Simulation summary

r²SCAN with HSE06 band edges gives a native O interstitial in O$_{20}$Sn$_{7}$Ti$_{3}$ (space group Cmmm) (remark: further charges may be stable) a zero phonon line (hole capture at charge -2) of 2.08 eV.

DFT-r2SCAN predicts that Sc4MgIr2Zn (space group R-3m) has a mean Bader charge (Sc) of 1.51 e, a mean Bader charge (Mg) of 1.38 e, a mean Bader charge (Ir) of -3.28 e and a mean Bader charge (Zn) of -0.84 e.